Q: What does DFT-PBEsol give for CuCdGaS3 [C2221] (carriers: holes, per-atom: 0.05)?
A: The SC transition temperature (hole-doped, 0.05 h⁺/atom) is 0.0 K, the anisotropic Tc at a doping of 0.05 holes per atom is 0.0 K, the EPC constant λ for p-type doping of 0.05 holes/atom is 0.15 and the logarithmically averaged phonon frequency ωln for hole doping of 0.05 per atom is 13.8 meV.